Computed values

crystal  space group  case  functional  remark  result
Ni4FeS4 (111) surface  I-42m, No. 121  -  r²SCAN  -  surface energy σ 0.62 J m⁻²
Ag2MgGeS4  I-4, No. 82  point defect N(S)  r²SCAN with HSE06 band edges  -  zero-phonon transition energy for electron capture by the q = 0 defect 1.51 eV; d_FC (electron capture, initial charge state 0) 0.21 eV; avg. phonon energy (e⁻ capture at q = 0) 43 meV; lower bound on the electron–phonon coupling strength (Huang–Rhys S) for electron capture at defect charge 0 4.8; classical barrier for nonradiative electron capture in the 0 charge state 2.07 eV; peak photon energy emitted if electron capture by the 0 charge state is radiative 1.31 eV
CsCdAs  P4/nmm  (100) surface, 6.9 Å film  HISS  -  computed lowest direct band-gap energy E_dir 1.072 eV
Au3Sn2Bi  P21/m  -  r²SCAN  -  Au 5d orbital occupancy per atom 9.6; occupied Au 5d band center relative to the Fermi level -4.86 eV; Sn 5s orbital occupancy per atom 1.7; occupied Sn 5s band center relative to the Fermi level -7.06 eV; Sn 5p orbital occupancy per atom 2.6; occupied Sn 5p band center relative to the Fermi level -3.44 eV
CaPaNb2O8  I-4  -  r²SCAN  -  heat of formation -3.29 eV atom⁻¹
Tl2NiAsF6  P-1, No. 2  -  HSE  -  computed band gap 1.95 eV
Fd-3m LaRu2(111) on Pmmn Cu3Ge(100)  -  -  r²SCAN+rVV10  -  work of separation per unit area 2.49 J m⁻²; shortest interfacial contact distance 2.54 angstrom; Φ(LaRu2) − Φ(Cu3Ge) -2.13 eV
ZrTi3Co4  P4/mmm, No. 123  -  r²SCAN  -  total magnetic moment per atom 0.46 μB/atom
β-NbPd3  -  -  r²SCAN  -  average Bader charge of Nb 1.50 e; average Bader charge of Pd -0.50 e
Ce2O2Te  P-3m1  -  MACE-MPA-0 (machine-learned potential)  -  lowest optical phonon frequency at Γ (imaginary shown as negative) 96.87 cm-1
La10S19  P42/n, No. 86  -  r²SCAN  -  band gap pressure coefficient -21.0 meV/GPa; computed band-gap deformation potential dE_g/d ln V 1.58 eV; computed change in the smallest direct energy gap per unit volumetric strain 1.58 eV; inverse volume compressibility 75.4 GPa
natisite-type Na2TiGeO5  -  -  HISS  -  computed widest band gap in the vicinity of the Fermi level 6.382 eV; computed energy gap between occupied and unoccupied states 6.382 eV
BaNiZrS3  Cmcm, No. 63  -  r²SCAN  -  average atomic basin volume of barium from Bader analysis 24.7 Å^3; average atomic basin volume of nickel from Bader analysis 12.5 Å^3; average atomic basin volume of zirconium from Bader analysis 12.8 Å^3; average atomic basin volume of sulfur from Bader analysis 24.7 Å^3
Sr2Si2O5(OH)2·H2O  Fdd2, No. 43  at 300 kelvin  r²SCAN  -  median speed of heat-carrying phonons 2.7 km s⁻¹
Rb4ScPu3S8  R-3m, No. 166  -  r²SCAN+rVV10  -  heat of formation -1.96 eV atom⁻¹
C11H8ClN3O  P-1, No. 2  -  HSE  -  computed minimum direct energy gap 3.24 eV; computed electronic band gap E_g with SOC included 3.17 eV
HoMnGe  Pnma  -  r²SCAN  -  ρ × λ (worst axis) 30.3 ×10⁻¹⁶ Ω m²
ZnMo2O7  P21, No. 4  point defect V(O), 2a site at (0.25, 0.79, 0.41)  r²SCAN with HSE06 band edges  From another starting structure this defect rearranged the whole cell, so a lower form exists, its energies are upper limits, and its levels may be wrong  number of unpaired electrons in the +2 charge state 0.00; number of unpaired electrons in the +1 charge state 1; number of unpaired electrons in the 0 charge state 0.00
Zr2InN  P63/mmc, No. 194  -1.5% equibiaxial strain in (0001)  HSE  -  electronic DOS in a window of about ±0.2 eV centered on the Fermi energy 0.313 states/eV per atom; E(ε) − E(0) 6.199 meV atom⁻¹; direction-averaged in-plane stress σ_ip (positive for tension) -4.077 GPa
LaNiP  P63/mmc, No. 194  -  r²SCAN  -  heat of formation -1.28 eV atom⁻¹
CsTbS2  P63/mmc, No. 194  -  r²SCAN+rVV10  -  main component V_zz of the EFG tensor at Cs -18.0 ×10²¹ V/m²; electric field gradient asymmetry η at the cesium nucleus 0.00; magnitude of the Cs quadrupole coupling constant 1.49 MHz; position of the highest-frequency peak in the cesium NQR spectrum 0.319 MHz; main component V_zz of the EFG tensor at S -0.163 ×10²¹ V/m²; electric field gradient asymmetry η at the sulfur nucleus 0.00
Ba8AuSb5  I-4, No. 82  -  r²SCAN+rVV10  -  second-order elastic constant C11 61.4 GPa; second-order elastic constant C12 13.0 GPa; second-order elastic constant C13 13.4 GPa; second-order elastic constant C33 58.1 GPa; second-order elastic constant C44 13.3 GPa; second-order elastic constant C66 14.6 GPa
HgZnSe2  P-4m2, No. 115  -  HSE  -  computed widest band gap in the vicinity of the Fermi level 0.861 eV; computed energy gap between occupied and unoccupied states 0.861 eV
Ge2S3Se  Pm, No. 6  -1% equibiaxial strain in (100)  rVV10  without LO-TO splitting  highest phonon wavenumber at q = 0 (without LO–TO splitting) 346 cm-1
ScTiO  P4/nmm, No. 129  point defect O(i)^{0}, 24-atom supercell  GGA-PBEsol  -  electronic DOS in a window of about ±0.4 eV centered on the Fermi energy 0.692 states/eV per atom
HgBe7S5Se3  P3m1  -  PET-OMat-S+D3(BJ) (machine-learned potential)  -  bulk elastic modulus 84 GPa
Zr3AlO (001) surface  Cmcm, No. 63  -  r²SCAN  -  surface energy σ 1.91 J m⁻²
ZrMn3Rh4  Im-3m, No. 229  -  r²SCAN  -  Zr 4d partial density of states at the Fermi level per eV per Zr atom 0.25; Mn 3d partial density of states at the Fermi level per eV per Mn atom 0.34; Rh 4d partial density of states at the Fermi level per eV per Rh atom 0.38
Ge3Si3N8  R3, No. 146  +1.5% equibiaxial strain in (0001)  SCAN+rVV10  -  computed lowest direct band-gap energy E_dir 3.145 eV
ScSbSe2Te  Cm  -  rVV10  -  bulk elastic modulus 35 GPa
MgPb3SnS5  R3m, No. 160  -1.2% [0001] uniaxial strain  r²SCAN  -  E(ε) − E(0) 0.742 meV atom⁻¹; uniaxial stress σ (positive in tension) -0.798 GPa
ScSbO4  Cmmm, No. 65  CB electrons  HSE06 with spin–orbit coupling  -  absolute Seebeck coefficient S(T = 900 K) at doping level N = 1e+18 cm⁻³ -514 μV/K; absolute Seebeck coefficient S(T = 900 K) at doping level N = 1e+19 cm⁻³ -318 μV/K; absolute Seebeck coefficient S(T = 900 K) at doping level N = 1e+20 cm⁻³ -142 μV/K